Q: What does DFT-PBEsol give for Re substituting for Nb in Nb3Te (Pm-3n) (1 in 24)?
A: The substitutional energy is 1.30 eV.